{"formula": "cubic CoGe", "xc": "vdW-DF2", "cell volume V (Z = 4) [Å³]": 112.9}
{"formula": "CrTiO₃", "sg": "Pna2₁, no. 33", "xc": "r²SCAN+U", "unit-cell volume [Å³]": 198.2, "number of formula units Z": 4}
{"formula": "CsCuZnSe₂", "sg": "Cmme, no. 67", "xc": "HSE", "unit cell volume (Z = 4) [Å³]": 569.2, "volume per atom [Å³]": 28.46}
{"formula": "CoGaAs", "sg": "R3̄m, no. 166", "xc": "GGA-PBEsol", "cell volume (hexagonal axes, 18 atoms) [Å³]": 263.7, "volume per atom [Å³]": 14.65}